DFT results

Calculations on PbTi3O7 in P2_1/m, no. 11 with DFT (r2SCAN) yield a Frohlich coupling (hole) of 3.8.